* Ta2PtSe7 [C2/m], electrons: r2SCAN with spin–orbit coupling (remark: The undoped crystal's own electrons and holes change the coefficient by 10 μV/K or more up to 10²⁰ per cm³ at 300 K, up to 10²¹ at 600 K and up to 10²¹ at 900 K, and the second set's often at heavier doping and lower temperature too. Those values hang on the overlap, and on giving electrons and holes the same relaxation time. r2SCAN can close a real gap. HSE06 gives these bands no gap) thermopower at 600 K for a doping level of 1e+18 cm⁻³ -11 μV K⁻¹, thermopower at 600 K for a doping level of 1e+19 cm⁻³ -11 μV K⁻¹, thermopower at 600 K for a doping level of 1e+20 cm⁻³ -11 μV K⁻¹, thermopower at 600 K for a doping level of 1e+21 cm⁻³ -39 μV K⁻¹
* disilicon carbide (Si2C) [Cm], B on the C site (site 1 of 4), 1-in-12 replacement: LDA (remark: doubtful: it includes the strain energy of another functional's geometry) substitution energy E_sub -0.73 eV
* Mg3Ni3Fe2O9 [P31m], start: HSE06: spin-polarised G0W0 from HSE06 (with r2SCAN+U's spin-orbit coupling added) SOC-corrected G₀W₀ bandgap (HSE06 starting point) 4.10 eV, energy separation between spin-up and spin-down conduction band minima from one-shot GW on HSE06 with spin-orbit interaction 1.97 eV, HSE06+G0W0+SOC energy of the lowest empty d level relative to the conduction band minimum 0.00 eV
* europium iridium germanide EuIrGe3 [I4mm]: r2SCAN (remark: metallic, and in good metals electrons carry most of the heat) K/G 2.13, longitudinal sound velocity 4.19 km/s, sound velocity vT (shear mode) 2.25 km/s, Debye sound velocity vD 2.51 km/s, TD 277 K, amorphous limit of the lattice thermal conductivity 0.66 W m-1 K-1
* Cs2Fe(CO3)2 [C2/m]: r2SCAN+U principal EFG component Vzz at the Cs site 6.95 ×10²¹ V/m², η of the EFG at Cs 0.23, magnitude of e²qQ/h at the Cs site 0.576 MHz, highest ν_NQR(Cs) 0.123 MHz, principal EFG component Vzz at the Fe site -15.4 ×10²¹ V/m², η of the EFG at Fe 0.86
* ScSiTe3 [P-31m], Br on Te's site, in the growth that favours it most: r2SCAN+rVV10 with HSE06 band edges defect formation energy at the valence band maximum (q = +1) 0.28 eV, defect formation energy at the valence band maximum (q = -1) 2.33 eV
* MgCu2SiS4 [Pmn21], Cr substituting for Si, 1 in 4: PBEsol+SOC net spin magnetic moment per cell 1.998 μ_B, largest atomic spin magnetic moment 2.078 μ_B, maximum absolute site-resolved orbital moment m_orb 0.027 μ_B
* alpha-AgGaO2 [R-3m], interstitial Ga: HSE06 (remark: further charges may be stable) (+3/+2) thermodynamic transition level above the valence band edge 0.25 eV, (+3/+2) thermodynamic transition level below the conduction band edge 1.77 eV, (+2/+1) thermodynamic transition level above the valence band edge 0.77 eV, (+2/+1) thermodynamic transition level below the conduction band edge 1.25 eV, (+1/0) thermodynamic transition level above the valence band edge 1.98 eV, (+1/0) thermodynamic transition level below the conduction band edge 0.04 eV